Simulation summary

crystal  space group  method  remark  result
tetragonal As₁₀Be₃Hg₂Si₅  I-4, No. 82  r2SCAN+rVV10  -  unit cell volume 1654 Å³; number of formula units Z 4
rutile vanadium dioxide  P4₂/mnm, No. 136  GGA-PBEsol  -  unit cell volume (Z = 2) 58.40 Å³
delafossite CuScO2  R-3m  r2SCAN+rVV10  -  unit cell volume (hexagonal axes) 151.2 Å³; number of formula units Z 3
cubic BiCs₂O₆Pa  Fm-3m, No. 225  r²SCAN  -  unit cell volume 662.0 Å³; number of formula units Z 4; volume per atom 16.55 Å³
orthorhombic O₆Pb₂SnZr  Pmm2, No. 25  GGA-PBE  -  unit cell volume 146.2 Å³; number of atoms in the cell 10
rhombohedral BaBi₂S₄  R-3m, No. 166  r2SCAN+rVV10  -  unit cell volume (hexagonal axes) 583.4 Å³; number of formula units Z 3
rhombohedral octalithium plumbate (Li₈PbO₆)  R-3, No. 148  SevenNet-l3i5+D3(BJ) (machine-learned potential)  -  unit cell volume (hexagonal axes, 45 atoms) 409.8 Å³
orthorhombic calcium scandate (CaSc₂O₄)  Cmce, No. 64  HSE  -  unit cell volume (Z = 4) 404.3 Å³; volume per atom 14.44 Å³
tetragonal K₂Na₂PoTe  P4/nmm, No. 129  r²SCAN  -  unit cell volume (Z = 2) 433.7 Å³
trigonal Pt₃Se₆Te₂Zr  P3m1, No. 156  r2SCAN+rVV10  -  unit cell volume 280.8 Å³; number of atoms in the cell 12
rhombohedral magnesium cyanamide (MgCN₂)  R3m, No. 160  r²SCAN  -  unit cell volume (hexagonal axes) 158.9 Å³; number of atoms in the cell 12
orthorhombic CoFe₃Pt  Pnma, No. 62  GGA-PBE  -  unit cell volume (Z = 4) 253.6 Å³
monoclinic Al₂Ga₃InSb₆  Cm, No. 8  GGA-PBEsol  doubtful: the cells may differ in a second way, such as a distortion that only some of them made, so their differences needn't come from the stated change  unit cell volume (Z = 2) 563.9 Å³; volume per atom 23.50 Å³
trigonal Ag₂Br₈MnRb₃  P-3m1, No. 164  r2SCAN+U+rVV10  -  unit cell volume (Z = 1) 464.5 Å³
tetragonal IrNb₃Pt₂  P4/mmm, No. 123  GGA-PBEsol  -  unit cell volume 94.50 Å³; number of atoms in the cell 6
Li2Ca4Te5  Imm2  GGA-PBE  -  unit cell volume 658.7 Å³; number of formula units Z 2; volume per atom 29.94 Å³